cubic thallium bromide (Pm3̄m, cubic) | HSE06 | theoretical band gap 2.69 eV [lab value: band gap = 2.68 eV (cubic, 298 K)]
tetragonal As₂Ba₄S (I4̄2d, tetragonal) | HSE06 | electronic permittivity 7.16 | refractive index 2.68 | birefringence 0.045 | reflectance below the gap 0.208 | electronic polarisability 37.9 Å³ per formula unit
trigonal Ag₁₀GaIn₆ (P3̄1m, trigonal) | r2SCAN | electrons per atom (filled shells, Ga 4s) 1.3 | band centre from the Fermi level (filled shells, Ga 4s) -5.64 eV | electrons per atom (filled shells, Ga 4p) 2.1 | band centre from the Fermi level (filled shells, Ga 4p) -3.54 eV
La2AlN3 (C2/c), electrons | r2SCAN with spin–orbit coupling | highest power factor over relaxation time (300 K) 8.7 ×10¹⁰ W/(m K² s) | highest power factor over relaxation time (600 K) 25 ×10¹⁰ W/(m K² s) | highest power factor over relaxation time (900 K) 40 ×10¹⁰ W/(m K² s)
orthorhombic Pt₄TiZn₃ (Pmma, orthorhombic) | r2SCAN | unscreened plasma energy of free electrons 4.08 eV | least unscreened plasma energy over polarisations 3.52 eV | lowest plasmon 13.29 eV | sunlight absorbed by an opaque piece 41 % | daylight through a 10 nm film 21 % | width of hyperbolic range 0.00 eV
monoclinic Ca₂PdZn (P2₁/m, monoclinic) | r2SCAN | elastic constant (C46) -0.1 GPa
cubic CdS(110) grown on Rb₂O(110), lattice match 3 | r2SCAN+rVV10 | work of separation 0.895 J/m² | shortest distance across 2.07 Å | interface dipole 2.18 eV
hexagonal AsHf₃P₂ (P6₃/mmc, hexagonal) | r2SCAN | band centre from the Fermi level (filled shells, P 3p) -4.70 eV
YMo2SbO9 (C2/c), interstitial H | r2SCAN with HSE06 band edges | emission width at 300 K (hole capture at charge 0) 0.65 eV
tetragonal CMgTiZr₂ (P4/mmm, tetragonal), same cell size and shape as MgScZr₂C | HSE06 | density of states within about 0.2 eV of the Fermi level 0.439 states/eV per atom
PdCoO₂(0001) grown on ferroelectric orthorhombic ZrO₂(210) | r2SCAN+rVV10 | shortest distance across 1.93 Å | interface dipole 0.39 eV
monoclinic MoTe₆V₂ (C2/m, monoclinic) | HISS | theoretical band gap 0.00 eV
kotulskite (palladium monotelluride) (P6₃/mmc, hexagonal), iridium replacing palladium, sublattice concentration 1/16 | MS-PBEl (remark: doubtful: it includes the strain energy of another functional's geometry) | substitution energy 0.91 eV
orthorhombic GaGd₂Ge (Amm2, orthorhombic) | r2SCAN | states at the Fermi level per eV per atom of its element (Gd 5d) 0.53 | states at the Fermi level per eV per atom of its element (Gd 4f) 0.017 | states at the Fermi level per eV per atom of its element (Ga 4s) 0.008 | states at the Fermi level per eV per atom of its element (Ga 4p) 0.19 | states at the Fermi level per eV per atom of its element (Ge 4s) 0.006 | states at the Fermi level per eV per atom of its element (Ge 4p) 0.084
rhombohedral AgCo₂Sb₄ (R3̄m, rhombohedral) | LAK | density of states within about 0.2 eV of the Fermi level 0.367 states/eV per atom
LaScO₃/LaLuO₃ heterostructure (substrate: LaInO₃(001)) | a dielectric-dependent hybrid with spin–orbit coupling | hole barrier from the first layer into the second -0.278 eV | theoretical first layer's gap 6.049 eV | theoretical second layer's gap 6.608 eV
orthorhombic ordered Ga₀.₅In₀.₅Sb₀.₅As₀.₅ (Pmm2, orthorhombic) | PBEsol | volume 28.3 Å³/atom
monoclinic LaMg₉Rh₃ (C2/m, monoclinic) | r2SCAN | plasma frequency 3.20 eV | rms Fermi velocity 3.38 ×10⁵ m/s | resistivity times mean free path 17.9 ×10⁻¹⁶ Ω m² | lowest plasma frequency 2.64 eV | highest plasma frequency 3.46 eV | resistivity times mean free path along best axis 15.4 ×10⁻¹⁶ Ω m²
CaSi(BO3)2 (R-3), Ca vacancy | r2SCAN with HSE06 band edges | zero phonon line (electron capture at charge -1) 5.38 eV | relaxation energy (electron capture at charge -1) 1.53 eV | mean phonon energy (electron capture at charge -1) 102 meV | lower bound on the Huang Rhys factor (electron capture at charge -1) 15.0 | classical barrier to nonradiative capture (electron capture at charge -1) 2.41 eV | emission peak if radiative (electron capture at charge -1) 3.85 eV
trigonal Ge₂La₆S₁₄Ti (P3, trigonal) | r2SCAN shifted to the HSE06 gap | theoretical onset above band gap 0.13 eV | onset of direct absorption at 10 per μm 2.56 eV | direct absorption at 589 nm 1.0 per μm | efficiency of an ideal solar cell 0.5 μm thick by direct absorption 26.3 %
monoclinic NH₄CN₇ (P2₁, monoclinic) | r2SCAN with spin–orbit coupling | r2SCAN gap with the coupling 3.76 eV
monoclinic O₆SbScSr₂, antisite antimony on the scandium sublattice | HSE06 (remark: further charges may be stable) | transition level above valence band (+2/0) 3.35 eV | transition level below conduction band (+2/0) 2.35 eV
Ba2HfTiS6 (Fm-3m) | r2SCAN | energy above hull 45 meV/atom | cohesive energy 5.28 eV/atom | density 4.88 g/cm³ | formation energy with spin-orbit coupling -2.000 eV/atom
triclinic CuC₁₀O₂N₂H₈S₂ (P1̄, triclinic) | r2SCAN+rVV10 | formation energy -0.03 eV/atom